Simulation summary

We ran ensemble Monte Carlo (on r2SCAN's valleys corrected by HSE06) on GaAl2P3 (Cc) and found that its drift velocity of electrons at 100 kV/cm and 600 K is 0.81 10⁷ cm/s.